DFT results

Calculations on Mn2CoPd (space group P-6m2) with DFT-PBE (remark: not the ground state) yield a unit cell volume (Z = 1) of 55.65 Å³ and a volume per atom of 13.91 Å³.
With DFT-PBEsol, we obtain for Sn4S2SeTe (space group C2/m) a unit cell volume (16 atoms) of 416.4 Å³.
With CHGNet 0.3.0 (machine-learned potential), we obtain for CrAsO4 (space group I-4) a unit cell volume of 193.7 Å³ and a number of atoms in the cell of 12.
Calculations on hexagonal close-packed osmium with DFT-PBEsol yield a unit cell volume of 27.75 Å³ and a number of atoms in the cell of 2.
With DFT-PBEsol, we obtain for CuPt-ordered InGaSb2 a unit cell volume (hexagonal axes) of 379.3 Å³ and a number of formula units Z of 3.
Calculations on Hf2TiNi4Si4 (space group Immm) with DFT (r2SCAN) yield a unit cell volume (Z = 2) of 298.3 Å³.
With DFT (r2SCAN), we obtain for Rb3Pt2O4 (space group Cmcm) a unit cell volume (36 atoms) of 713.5 Å³ and a volume per atom of 19.82 Å³.
Calculations on TaIr2 (space group I41/amd) with DFT (r2SCAN) yield a unit cell volume of 365.2 Å³ and a number of formula units Z of 8.
With DFT (r2SCAN), we obtain for NaS (sodium disulfide) (space group C2/m) a unit cell volume (8 atoms) of 166.8 Å³ and a volume per atom of 20.85 Å³.
Calculations on Pb2TeS (space group P4/mmm) with DFT-PBEsol yield a unit cell volume (4 atoms) of 119.7 Å³.
Calculations on Zn2ZrS4 (space group P3m1) with r2SCAN+rVV10 yield a unit cell volume (77 atoms) of 1605 Å³ and a volume per atom of 20.85 Å³.
Calculations on ZnSiS3 (space group R3c) with MACE-MPA-0 (machine-learned potential) yield a unit cell volume (hexagonal axes) of 523.3 Å³, a number of atoms in the cell of 30 and a volume per atom of 17.44 Å³.
With DFT (r2SCAN), we obtain for TiGaAl (space group P4/nmm) a unit cell volume (Z = 2) of 96.17 Å³.
Calculations on Al3As2Sb (space group P31m) with DFT-PBEsol yield a unit cell volume of 299.0 Å³ and a number of formula units Z of 2.
Calculations on CsCl-type LaAg with MACE-MPA-0 (machine-learned potential) yield a unit cell volume (2 atoms) of 56.27 Å³.
With SOGGA, we obtain for IrCu3Al3 (space group R3m) a unit cell volume (hexagonal axes) of 278.4 Å³, a number of atoms in the cell of 21 and a volume per atom of 13.26 Å³.
With rev-vdW-DF2, we obtain for CuAl3Si2O9 (space group Cm) a unit cell volume of 664.8 Å³ and a number of atoms in the cell of 60.
With PET-OMAD-S+D3(BJ) (machine-learned potential), we obtain for 3R-MoSSe (space group R3m) a unit cell volume (hexagonal axes, Z = 3) of 155.6 Å³.
Calculations on UO3 (uranium(VI) oxide) (space group P6322) with DFT (r2SCAN) yield a unit cell volume of 117.6 Å³ and a number of formula units Z of 2.
With Hartree-Fock+SOC, we obtain for Cd2Mg2STe2Se (space group Amm2) a unit cell volume of 510.6 Å³ and a number of atoms in the cell of 16.
With DFT (r2SCAN), we obtain for NbCoNiZn (space group F-43m) a unit cell volume (16 atoms) of 208.5 Å³ and a volume per atom of 13.03 Å³.
Calculations on InAlGaAs3 (space group C2221) with PET-OMAD-S (machine-learned potential) yield a unit cell volume of 588.9 Å³, a number of formula units Z of 4 and a volume per atom of 24.54 Å³.
With DFT (LDA), we obtain for MgZnTh2N4 (space group Pmc21) a unit cell volume (16 atoms) of 211.5 Å³.
With DFT (r2SCAN), we obtain for ScVAs (space group Pnma) a unit cell volume (Z = 4) of 199.2 Å³.
Calculations on K2InF5 (space group P4/mmm) with DFT-PBEsol yield a unit cell volume (8 atoms) of 157.4 Å³ and a volume per atom of 19.67 Å³.
With TPSS, we obtain for Pb2ZrTiO6 (PZT 50/50) (space group Fm-3m) a unit cell volume of 534.2 Å³ and a number of atoms in the cell of 40.
With DFT (r2SCAN), we obtain for MnCu5 (space group C2/m) a unit cell volume of 143.8 Å³ and a number of formula units Z of 2.
With r2SCAN+rVV10, we obtain for TlOsHCl6 (space group Cm) a unit cell volume (Z = 2) of 457.6 Å³.
With DFT-PBEsol, we obtain for Ti2MnCoSb2 (space group R3m) a unit cell volume (hexagonal axes) of 308.4 Å³ and a number of formula units Z of 3.
With hybrid DFT (HSE06), we obtain for ReB2 (rhenium diboride) (space group P63/mmc) a unit cell volume of 105.4 Å³ and a number of atoms in the cell of 12.
With DFT-PBEsol, we obtain for BaSrNb4O12 (SBN50) (space group P2/m) a unit cell volume of 242.1 Å³ and a number of atoms in the cell of 18.
Calculations on CsCuO2 (space group Cmcm) with TM yield a unit cell volume of 345.5 Å³ and a number of formula units Z of 4.